Calculated properties

formula & symmetry & method & remark & result \\
\hline
BeF2 & I-4m2 & DFT (r2SCAN) & - & unit-cell volume 323.5 Å³; number of atoms in the cell 24 \\
AlBNAs & No. 187 & PBE+D3(BJ) & - & unit-cell volume (Z = 1) 60.72 Å³; volume per atom 15.18 Å³ \\
Hf$_2$Zr$_4$S$_3$ & No. 2 & N12 & - & unit-cell volume 172.8 Å³; number of atoms in the cell 9 \\
In$_4$SbP$_3$ & No. 215 & DFT (PBEsol) & - & unit-cell volume 220.4 Å³; number of formula units Z 1; volume per atom 27.55 Å³ \\
Cd$_5$Ag & No. 187 & PET-OMAD-S (machine-learned potential) & - & unit-cell volume (Z = 1) 118.2 Å³ \\
ZnTe & P42/mnm & DFT (PBEsol) & - & unit-cell volume 235.4 Å³; number of formula units Z 4 \\
V$_3$Cr$_2$Al & No. 123 & DFT (PBEsol) & - & unit-cell volume (Z = 1) 75.85 Å³; volume per atom 12.64 Å³ \\
Ca$_4$GeSiO$_8$ & No. 216 & hybrid DFT (HSE06) & - & unit-cell volume 701.7 Å³; number of formula units Z 4 \\
Ca2GaAl3 & Pmm2 & DFT (r2SCAN) & - & unit-cell volume 136.9 Å³; number of formula units Z 1 \\
Co$_4$Nb$_3$V & No. 139 & DFT (PBEsol) & - & unit-cell volume 208.7 Å³; number of formula units Z 2 \\
Li$_3$Zr$_{16}$Zn$_{29}$ & No. 155 & DFT (r2SCAN) & - & unit-cell volume (hexagonal axes) 2393 Å³; number of formula units Z 3 \\
CuAl$_2$VN$_4$ & No. 82 & DFT (r2SCAN) & - & unit-cell volume (Z = 2) 170.1 Å³; volume per atom 10.63 Å³ \\
bcc Au & - & SevenNet-0 (machine-learned potential) & - & unit-cell volume 36.54 Å³; number of atoms in the cell 2 \\
LuCo4P3 & P4/mmm & DFT (r2SCAN) & - & unit-cell volume 98.24 Å³; number of formula units Z 1 \\
Fe2Al & P-3m1 & DFT (r2SCAN) & - & unit-cell volume (6 atoms) 73.62 Å³ \\
LiSbO$_2$ & No. 99 & MACE-MPA-0+D3(BJ) (machine-learned potential) & doubtful: it relaxed to a cell whose proportions differ from the given one's by over 8% & unit-cell volume (4 atoms) 60.36 Å³ \\